We ran DFT-r2SCAN on Er<sub>2</sub>CdGe<sub>2</sub> (P4/mbm, No. 127) and found that its interband ε2 (3 eV) is 20 and its interband ε2 (5 eV) is 8.8.

When Ru<sub>6</sub>ZnP<sub>4</sub> (P-6m2, No. 187) is calculated with DFT-r2SCAN, the interband ε2 (3 eV) is 16 and the interband ε2 (5 eV) is 13.

When Mg2RhCu3 (R-3m) is calculated with DFT-r2SCAN, the interband ε2 (3 eV) is 7.4 and the interband ε2 (5 eV) is 5.4.

When CaPd<sub>4</sub>P<sub>2</sub> (P4<sub>2</sub>/mnm, No. 136) is calculated with DFT-r2SCAN, the interband ε2 (3 eV) is 7.5 and the interband ε2 (5 eV) is 5.7.

We ran DFT-r2SCAN on Ni6GaAl2 (P-3m1) and found that its interband ε2 (3 eV) is 7.4 and its interband ε2 (5 eV) is 12.

We ran DFT-r2SCAN on HfZrAs (P-62m, No. 189) and found that its interband ε2 (0.5 eV) is 53, its interband ε2 (0.75 eV) is 34, its interband ε2 (1 eV) is 35, its interband ε2 (1.25 eV) is 28, its interband ε2 (1.5 eV) is 35 and its interband ε2 (2 eV) is 34.

We ran DFT-r2SCAN on SrAuZn<sub>2</sub>Ge (I4mm, No. 107) and found that its interband ε2 (3 eV) is 17 and its interband ε2 (5 eV) is 5.9.

When Mg<sub>2</sub>IrZn<sub>3</sub> (R-3m, No. 166) is calculated with DFT-r2SCAN, the interband ε2 (3 eV) is 15 and the interband ε2 (5 eV) is 8.3.

We ran DFT-r2SCAN on YPt<sub>2</sub>Zn<sub>2</sub> (I4/mmm, No. 139) and found that its interband ε2 (3 eV) is 10 and its interband ε2 (5 eV) is 6.8.

We ran DFT-r2SCAN on Sc<sub>4</sub>HfNi<sub>5</sub> (P4/mmm, No. 123) and found that its interband ε2 (3 eV) is 12 and its interband ε2 (5 eV) is 11.

When Ti5Ga11 (P4mm) is calculated with DFT-r2SCAN, the interband ε2 (0.5 eV) is 50, the interband ε2 (0.75 eV) is 36, the interband ε2 (1 eV) is 28, the interband ε2 (1.25 eV) is 31, the interband ε2 (1.5 eV) is 29 and the interband ε2 (2 eV) is 26.

When LaPt<sub>6</sub>B<sub>2</sub> (P6/mmm, No. 191) is calculated with DFT-r2SCAN, the interband ε2 (3 eV) is 12 and the interband ε2 (5 eV) is 8.8.

We ran DFT-r2SCAN on CaPd<sub>3</sub>Si<sub>2</sub> (Imma, No. 74) and found that its interband ε2 (0.5 eV) is 57, its interband ε2 (0.75 eV) is 38, its interband ε2 (1 eV) is 24, its interband ε2 (1.25 eV) is 24, its interband ε2 (1.5 eV) is 18 and its interband ε2 (2 eV) is 10.

When Sc<sub>6</sub>RuTe<sub>2</sub> (P-62m, No. 189) is calculated with DFT-r2SCAN, the interband ε2 (3 eV) is 13 and the interband ε2 (5 eV) is 7.8.

When Sc<sub>2</sub>AgC (R-3m, No. 166) is calculated with DFT-r2SCAN, the interband ε2 (0.5 eV) is 32, the interband ε2 (0.75 eV) is 20, the interband ε2 (1 eV) is 17, the interband ε2 (1.25 eV) is 13, the interband ε2 (1.5 eV) is 11 and the interband ε2 (2 eV) is 13.

We ran DFT-r2SCAN on Ti<sub>3</sub>NbRh<sub>4</sub> (Pmma, No. 51) and found that its interband ε2 (3 eV) is 20 and its interband ε2 (5 eV) is 13.

When Sc<sub>3</sub>Au<sub>5</sub> (P-62m, No. 189) is calculated with DFT-r2SCAN, the interband ε2 (3 eV) is 9.3 and the interband ε2 (5 eV) is 9.6.

When Ca<sub>2</sub>Rh<sub>2</sub>InSn<sub>3</sub> (Cm, No. 8) is calculated with DFT-r2SCAN, the interband ε2 (0.5 eV) is 51, the interband ε2 (0.75 eV) is 34, the interband ε2 (1 eV) is 24, the interband ε2 (1.25 eV) is 19, the interband ε2 (1.5 eV) is 16 and the interband ε2 (2 eV) is 13.

When Sc3AgC (Imma) is calculated with DFT-r2SCAN, the interband ε2 (3 eV) is 12 and the interband ε2 (5 eV) is 7.7.

We ran DFT-r2SCAN on Ag<sub>7</sub>ZnAl<sub>4</sub> (C2/m, No. 12) and found that its interband ε2 (0.5 eV) is 39, its interband ε2 (0.75 eV) is 18, its interband ε2 (1 eV) is 21, its interband ε2 (1.25 eV) is 23, its interband ε2 (1.5 eV) is 22 and its interband ε2 (2 eV) is 18.

When CaLaPtGa (Amm2) is calculated with DFT-r2SCAN, the interband ε2 (0.5 eV) is 64, the interband ε2 (0.75 eV) is 42, the interband ε2 (1 eV) is 51, the interband ε2 (1.25 eV) is 28, the interband ε2 (1.5 eV) is 19 and the interband ε2 (2 eV) is 11.

We ran DFT-r2SCAN on Ca<sub>2</sub>Pd<sub>2</sub>Pt<sub>2</sub>As<sub>3</sub> (I-4m2, No. 119) and found that its interband ε2 (3 eV) is 9.5 and its interband ε2 (5 eV) is 5.5.

When Na<sub>2</sub>CdPb (F-43m, No. 216) is calculated with DFT-r2SCAN, the interband ε2 (3 eV) is 13 and the interband ε2 (5 eV) is 3.1.

We ran DFT-r2SCAN on AgAu<sub>12</sub>Zn<sub>3</sub> (P4/mmm, No. 123) and found that its interband ε2 (3 eV) is 8.8 and its interband ε2 (5 eV) is 4.5.

When Ni<sub>8</sub>Ga (I4/mmm, No. 139) is calculated with DFT-r2SCAN, the interband ε2 (0.5 eV) is 76, the interband ε2 (0.75 eV) is 44, the interband ε2 (1 eV) is 40, the interband ε2 (1.25 eV) is 36, the interband ε2 (1.5 eV) is 26 and the interband ε2 (2 eV) is 20.

We ran DFT-r2SCAN on YSc<sub>3</sub>Ni<sub>4</sub> (R-3m, No. 166) and found that its interband ε2 (0.5 eV) is 71, its interband ε2 (0.75 eV) is 29, its interband ε2 (1 eV) is 23, its interband ε2 (1.25 eV) is 15, its interband ε2 (1.5 eV) is 10 and its interband ε2 (2 eV) is 8.2.

When ZnSc<sub>6</sub>Se<sub>3</sub>S<sub>2</sub> (C2/m, No. 12) is calculated with DFT-r2SCAN, the interband ε2 (3 eV) is 5.6 and the interband ε2 (5 eV) is 7.7.

When Y<sub>4</sub>AsTe<sub>2</sub>Se (P2/m, No. 10) is calculated with r2SCAN+rVV10, the interband ε2 (0.5 eV) is 61, the interband ε2 (0.75 eV) is 15, the interband ε2 (1 eV) is 5.7, the interband ε2 (1.25 eV) is 8.4, the interband ε2 (1.5 eV) is 13 and the interband ε2 (2 eV) is 4.6.

We ran DFT-r2SCAN on Zr<sub>3</sub>Cu<sub>4</sub>Ge<sub>4</sub> (Immm, No. 71) and found that its interband ε2 (0.5 eV) is 44, its interband ε2 (0.75 eV) is 25, its interband ε2 (1 eV) is 26, its interband ε2 (1.25 eV) is 19, its interband ε2 (1.5 eV) is 17 and its interband ε2 (2 eV) is 20.

We ran DFT-r2SCAN on orthorhombic Ca3GaAlSi2 (Imm2, no. 44) and found that its interband ε2 (0.5 eV) is 4.7, its interband ε2 (0.75 eV) is 6.3, its interband ε2 (1 eV) is 12, its interband ε2 (1.25 eV) is 11, its interband ε2 (1.5 eV) is 8.1 and its interband ε2 (2 eV) is 15.

When Pt7Zn12 (Pbam) is calculated with DFT-r2SCAN, the interband ε2 (3 eV) is 9.1 and the interband ε2 (5 eV) is 9.3.

We ran DFT-r2SCAN on Ga<sub>5</sub>Sn<sub>2</sub> (C2/m, No. 12) and found that its interband ε2 (3 eV) is 11 and its interband ε2 (5 eV) is 3.1.